Computed values

Within r2SCAN meta-GGA, Y₄Ni₆Al₂₃ (space group C2/m, monoclinic) is found to have an elastic modulus c44 of 89.8 GPa, an elastic modulus c55 of 71.2 GPa, an elastic modulus c66 of 82.6 GPa, an elastic modulus c15 of -3.2 GPa, an elastic modulus c25 of 1.0 GPa and an elastic modulus c35 of 7.2 GPa. TiCrMn₂ (space group Fm-3m, cubic) was studied in r2SCAN meta-GGA, where its magnetization M equals 0.24 μB per atom. Pnma strontium yttrium oxide (001) on a Pmc2₁ ScAlN₂(010) [wurtzite (10-10)] substrate was studied in r²SCAN+rVV10, where its ideal work of separation (W_sep) equals 2.10 J/m^2, its shortest distance across the interface equals 2.09 Å and its interface dipole barrier equals -0.301 eV. A (001) slab of IO₂F (iodyl fluoride) (space group P2₁2₁2₁, orthorhombic) (O termination above F, from the bulk band edges) was studied in HSE06 hybrid DFT, where its valence band maximum below the vacuum level equals 9.84 eV. Measurements on Ta2O5 (phase not stated) find a longitudinal speed of sound of 4.8 km/s (textured polycrystalline sputtered film) and a transverse speed of sound of 2.6 km/s (textured sputtered film, surface acoustic waves). Within r2SCAN meta-GGA, Ta2O5 (space group Pbam) is found to have a Pugh's ratio B/G of 1.02, a speed of sound (longitudinal) of 2.93 km/s, a transverse speed of sound of 1.91 km/s, an average sound velocity of 2.10 km/s, a Debye temp. of 241 K and a κ_min of 0.56 W m⁻¹ K⁻¹. Within HSE06 hybrid DFT, a (11-20) slab of IrO₃ (iridium trioxide) (space group R-3c, rhombohedral) (12.0 Å slab) (remark: doubtful: it includes the strain energy of another functional's geometry) is found to have a surface energy per unit area of 0.59 J/m^2. Within r2SCAN meta-GGA, Rb4SnO4 (space group P212121) is found to have a bulk modulus of 29 GPa. Within DFT-LDA, ordered Sn₀.₇₅Si₀.₂₅ (space group Imm2, orthorhombic) is found to have a cell volume per atom of 30.2 Å^3/atom. Hf2ZrFe9 (space group R-3m) was studied in r2SCAN meta-GGA, where its magnetisation μ0M equals 1.25 T and its DOS spin polarization at EF equals -13 %. An Oᵢ-Oᵢ pair in beta-silicon nitride was studied in PBE0 (remark: O_i–O_i(-4) may not be converged; O_i–O_i can rearrange into a lower defect; the host may rearrange around O_i(-2)), where its binding energy of the complex for Oᵢ²⁻ + Oᵢ²⁻ → (Oᵢ–Oᵢ)⁴⁻ (isolated defects minus complex) equals -1.29 eV. CrPS₄ (chromium thiophosphate) (space group P-1, triclinic) (at T = 600 K) was studied in r²SCAN+rVV10, where its κ_lat (a axis) equals 8.7 W m⁻¹ K⁻¹, its lattice thermal conductivity along the b axis equals 0.73 W m⁻¹ K⁻¹ and its lattice thermal conductivity along the c axis equals 0.91 W m⁻¹ K⁻¹. Within HSE06 + SOC, holes in Sr2CaSe3 (space group P-3m1) is found to have a maximum power factor per unit relaxation time (PF/τ) at 300 K of 5.9 ×10¹⁰ W/(m K² s) and a maximum power factor per unit relaxation time (PF/τ) at 600 K of 14 ×10¹⁰ W/(m K² s).